Simulation summary

formula	space group	method	remark	heat of formation [eV per atom]	measured
Zr2Ti2PbSb	No. 107	MACE-MPA-0 (machine-learned potential)	-	-0.40	-
Cs3RbSe2	No. 115	DFT-LDA	-	-1.09	-
AuInSb	No. 156	HSE06 hybrid DFT	doubtful: it includes the strain energy of another functional's geometry	-0.04	-
Ba3Th2Ge3	No. 193	r2SCAN+rVV10	-	-0.49	-
WMn2AlB4	No. 47	RPA@PBEsol	doubtful: it includes the strain energy of another functional's geometry	-0.33	-
chalcopyrite LiGaTe2	I-42d	r2SCAN meta-GGA	-	-0.74	-
Ta5Ru3	No. 123	HSE06 hybrid DFT	doubtful: it includes the strain energy of another functional's geometry	-0.41	-
BaRhZn3	No. 221	r2SCAN meta-GGA	-	-0.38	-
In4AlAs4Sb	No. 160	rev-vdW-DF2	-	-0.19	-
MgCN2	No. 62	r2SCAN meta-GGA	-	-0.72	MgCN2 (R-3m): formation enthalpy -61 kcal/mol (298 K)
Au2GeSSe2	No. 36	r2SCAN meta-GGA	-	-0.18	-
Pd5In2Ge	No. 55	r2SCAN meta-GGA	-	-0.54	-
AuGaS2	No. 166	PET-OMAD-S (machine-learned potential)	-	-0.41	-
HfW2TiSi4	No. 6	TM	doubtful: it includes the strain energy of another functional's geometry	-0.53	-
Sc2AgCu2	I4/mmm	vdW-DF-cx	doubtful: it includes the strain energy of another functional's geometry	-0.26	-
HfNbW2C4	No. 25	HSE06 hybrid DFT	-	-0.32	-
WCo3CuAl3	P4mm	MACE-MPA-0 (machine-learned potential)	-	-0.06	-
Cd3SbI3	No. 221	optB88-vdW	-	-0.54	-
TaNbC2	No. 123	r2SCAN meta-GGA	-	-0.66	-
Ge2BiSbS5	No. 160	rVV10	-	-0.38	-
MgFe4O5	No. 2	r2SCAN+U	-	-1.74	-
Ag2Au3Zn	P4/mmm	DFT (PBEsol)	-	-0.12	-
SrZn3O4	No. 8	r2SCAN meta-GGA	-	-1.87	-
YPtAl6	P4/mmm	r2SCAN meta-GGA	-	-0.58	-